Computed values

| Formula | Symmetry | Functional | Remark | Result |
|---|---|---|---|---|
| Sr3Al(BO3)3 | R-3 | r2SCAN | - | magnetic moment 0.00 μB/formula unit |
| Nb<sub>3</sub>Ge<sub>2</sub> | P4/mbm | r2SCAN | - | magnetic moment 0.00 μB per formula unit |
| CuCo2O4 | I41/amd | r2SCANh | - | net moment 0.00 μB/formula unit |
| FeCo<sub>5</sub>Zn<sub>2</sub> | I4/mmm | r2SCAN | another spin order may be lower | total magnetic moment per formula unit 10.86 μB |
| MnCu | P4/mmm | PBEsol+SOC | - | magnetic moment per formula unit 0.02 μB |
| Ca6WMoO12 | P-1 | r2SCAN | - | total magnetic moment per formula unit 0.00 μB |
| Na3Mn2VO8 | P-3m1 | PBE+U | another spin order may be lower | magnetic moment per formula unit 6.01 μB |
| BaMn<sub>4</sub>O<sub>8</sub> | I4/m | r2SCAN | other calculations of this phase find no net moment | net moment per formula unit 14.00 μB |
| La<sub>5</sub>InSi<sub>2</sub> | I4/mcm | r2SCAN | - | net magnetic moment 0.2 μB per formula unit |
| MgAl<sub>2</sub>S<sub>4</sub> | R-3m | HSE06+D3 | - | net moment 0.00 μB/formula unit |
| SrSn<sub>2</sub>Bi | P4/mmm | r2SCAN | - | total magnetic moment 0.00 μB per formula unit |
| ZnFe4N5 | I-4 | r2SCAN | - | magnetic moment 0.00 μB/formula unit |